Computed values

According to PBEsol+DMFT, ZnRu₂Y₃ (P4/mmm) (remark: doubtful: the k-mesh, or the interpolation on it, may be too coarse) has an electronic specific heat coefficient of 10.914 mJ/(mol K²). According to PBEsol+DMFT, CoIr₂Fe (Pmmn) (+2% biaxial strain in the (001) plane, other dimensions held) has an electronic specific heat coefficient of 43.00 mJ/(mol K²).